BaCoTeO6 (C2); r2SCAN+U; dE_g/dP -10.6 meV/GPa; computed band-gap deformation potential dE_g/d ln V 1.05 eV; computed slope of the minimum direct gap vs. ln(V/V$_0$) 1.05 eV; d ln μ/d ln V of the magnetic moment μ 0.97; bulk modulus B 99.4 GPa
LaBN2 (P-1); r²SCAN; dE_g/dP -12.6 meV/GPa; computed band-gap deformation potential dE_g/d ln V 1.50 eV; computed slope of the minimum direct gap vs. ln(V/V$_0$) -1.27 eV; bulk modulus B 119 GPa
ZrP2O7 (Pa-3); r²SCAN; dE_g/dP 55.2 meV/GPa; computed band-gap deformation potential dE_g/d ln V -7.63 eV; computed slope of the minimum direct gap vs. ln(V/V$_0$) -7.45 eV; bulk modulus B 138 GPa [measured: bulk modulus = 39 GPa]
C$_{20}$H$_{10}$O$_{18}$Sm$_2$ (P-1); r2SCAN+rVV10 (remark: 4f levels left out); dE_g/dP 30.7 meV/GPa; computed band-gap deformation potential dE_g/d ln V -1.37 eV; computed slope of the minimum direct gap vs. ln(V/V$_0$) -1.62 eV; bulk modulus B 44.7 GPa
As3 Li1 O12 Zr2 (R-3c); r²SCAN; dE_g/dP 5.7 meV/GPa; computed band-gap deformation potential dE_g/d ln V -0.38 eV; computed slope of the minimum direct gap vs. ln(V/V$_0$) -0.38 eV; bulk modulus B 66.7 GPa
ErMoO4F (P21/c); r²SCAN (remark: 4f levels left out); dE_g/dP 4.8 meV/GPa; computed band-gap deformation potential dE_g/d ln V -0.47 eV; computed slope of the minimum direct gap vs. ln(V/V$_0$) -0.41 eV; bulk modulus B 97.7 GPa
stillwellite-type LaGeBO$_5$ (P3$_1$); r²SCAN; dE_g/dP 26.3 meV/GPa; computed band-gap deformation potential dE_g/d ln V -3.73 eV; computed slope of the minimum direct gap vs. ln(V/V$_0$) -3.41 eV; bulk modulus B 142 GPa
Ca2Cu3O5 (Cmmm); r²SCAN; dE_g/dP 0.0 meV/GPa; computed band-gap deformation potential dE_g/d ln V 0.00 eV; computed slope of the minimum direct gap vs. ln(V/V$_0$) -0.54 eV; d ln μ/d ln V of the magnetic moment μ 0.18; bulk modulus B 112 GPa